| Formula | Symmetry | Case | Method | Share of the lattice thermal conductivity that is tunnelling between modes at 300 K by the Boltzmann equation in r2SCAN, with one element's mass changed [%] | Share of the heat-carrying phonons' scattering that is by four-phonon collisions at 300 K by the Boltzmann equation in r2SCAN, with one element's mass changed [%] | Free path beyond which half of the heat is carried at 300 K by the Boltzmann equation in r2SCAN, with one element's mass changed [nm] | Lattice thermal conductivity along a at 300 K by the Boltzmann equation in r2SCAN, with one element's mass changed [W/(m K)] | Lattice thermal conductivity along b at 300 K by the Boltzmann equation in r2SCAN, with one element's mass changed [W/(m K)] | Lattice thermal conductivity along c at 300 K by the Boltzmann equation in r2SCAN, with one element's mass changed [W/(m K)] |
|---|---|---|---|---|---|---|---|---|---|
| IrBO3 | R-3c | temperature: 300, mass of: Ir, mass: 102.9 | Boltzmann equation in r2SCAN, with Ir's mass set to 102.9 | 0.56 | 2.8 | 142.7 | 66.12 | 66.12 | 59.81 |